With PBEsol, we obtain for Hf2TaNbC4 (I4/mmm) a frequency of the lowest Γ-point optical mode (negative values denote imaginary frequencies) of 160.1 cm^-1, a ρph(300 K) in the ab plane of 19.34 μΩ·cm, a c-axis resistivity due to electron-phonon scattering at room temperature of 15.00 μΩ·cm, an electron-phonon coupling constant λ of 0.586 and an electron MFP at room temperature of 6.142 nm.